Computed values

According to RPBE, the (010) surface of Mg2ZnTe3 (space group Cc) has a C adsorption energy (RPBE) of 5.32 eV.